In experiments on NiSi (Pnma), the standard entropy is 10.634 cal/(mol K) (298 K). r2SCAN, harmonic gives B31 NiSi a ratio of the lowest phonon gap's upper edge to its lower (1 if there is no gap) by r2SCAN of 1, a zero-point energy by r2SCAN of 49.0 meV per atom and a vibrational entropy at 298 K by r2SCAN of 45.0 J/(mol K). r2SCAN+rVV10 gives amorphous Sb21Ge16Se40S23 (remark: a learned potential made the glass) a vibrational entropy at 300 K of 4.73 k_B per atom and a zero-point energy of 29.7 meV/atom. PBEsol+DMFT predicts that CrCo2 (space group Cmcm) has an electronic heat capacity coefficient γ of 10.650 mJ/(mol K²). r2SCAN+rVV10 predicts that non-crystalline HfO2-ZrO2-La2O3 (molar ratio 85.4:10.4:4.2) (remark: a learned potential made the glass) has a vibrational entropy at 300 K of 2.47 k_B per atom and a zero-point energy of 66.4 meV/atom. r2SCAN+rVV10 gives AuS6Ta2 (space group C2/m, No. 12) an energy above hull of 20 meV/atom, a cohesive energy of 5.17 eV/atom, a states at Fermi level of 0.24 per eV per atom, an unenhanced Sommerfeld coefficient of 5.04 mJ/(mol K²), a density of 6.97 g/cm³ and a formation energy with spin-orbit coupling of -0.838 eV/atom. PBEsol+DMFT gives NbW4 (space group C2/m, No. 12) an electronic heat capacity coefficient γ of 4.555 mJ/(mol K²). r2SCAN+rVV10 gives Sc4SnTe3 (space group I4/mmm, No. 139) an energy above hull of 39 meV/atom, a cohesive energy of 4.67 eV/atom, a states at Fermi level of 0.50 per eV per atom, an unenhanced Sommerfeld coefficient of 9.44 mJ/(mol K²), a density of 5.61 g/cm³ and a formation energy with spin-orbit coupling of -1.190 eV/atom. PBEsol+DMFT predicts that Pd4Te (space group P-421c, No. 114) has an electronic heat capacity coefficient γ of 4.530 mJ/(mol K²). r2SCAN+rVV10 gives chalcopyrite As2MgSn an isochoric heat capacity (50 K) of 30.8 J/(mol K), an isochoric heat capacity (100 K) of 60.4 J/(mol K), an isochoric heat capacity (200 K) of 85.6 J/(mol K), an isochoric heat capacity (298 K) of 92.8 J/(mol K), an isochoric heat capacity (600 K) of 98.0 J/(mol K) and an isochoric heat capacity (1000 K) of 99.2 J/(mol K). DFT (r2SCAN) predicts that As3NiRh4Sr2 (space group P-4m2, No. 115) has an energy above hull of 41 meV/atom, a cohesive energy of 4.59 eV/atom, a states at Fermi level of 0.55 per eV per atom, an unenhanced Sommerfeld coefficient of 12.9 mJ/(mol K²) and a density of 7.97 g/cm³. DFT (r2SCAN) gives ZrV4W (space group F-43m) an energy above hull of 60 meV/atom, a cohesive energy of 5.37 eV/atom, a states at Fermi level of 1.55 per eV per atom, an unenhanced Sommerfeld coefficient of 21.96 mJ/(mol K²), a density of 8.73 g/cm³ and a formation energy with spin-orbit coupling of 0.022 eV/atom. DFT (r2SCAN) predicts that In2Pd6Sb (space group P-62m, No. 189) has an energy above hull of 42 meV/atom, a cohesive energy of 4.04 eV/atom, a states at Fermi level of 0.34 per eV per atom, an unenhanced Sommerfeld coefficient of 7.29 mJ/(mol K²), a density of 10.71 g/cm³ and a formation energy with spin-orbit coupling of -0.486 eV/atom. DFT (r2SCAN) predicts that In3Mg6Zn (space group P21/m, No. 11) has an energy above hull of 49 meV/atom, a cohesive energy of 1.98 eV/atom, a states at Fermi level of 0.37 per eV per atom, an unenhanced Sommerfeld coefficient of 8.7 mJ/(mol K²) and a density of 4.28 g/cm³. DFT (r2SCAN) gives GePtV (space group P21/m, No. 11) an energy above hull of 67 meV/atom, a cohesive energy of 5.22 eV/atom, a states at Fermi level of 0.38 per eV per atom, an unenhanced Sommerfeld coefficient of 2.70 mJ/(mol K²), a density of 11.94 g/cm³ and a formation energy with spin-orbit coupling of -0.458 eV/atom. DFT (r2SCAN) gives Mg2Pd5Si3 (space group Cmc21, No. 36) an energy above hull of 36 meV/atom, a cohesive energy of 4.41 eV/atom, a states at Fermi level of 0.30 per eV per atom, an unenhanced Sommerfeld coefficient of 7.0 mJ/(mol K²) and a density of 7.28 g/cm³. a learned potential, harmonic, at constant volume, on a structure that the potential relaxed and DFT didn't gives Bi2O2Se3Sr2 (space group C2/m, No. 12) a harmonic heat capacity at 298 K by a learned potential of 207.0 J/(mol K).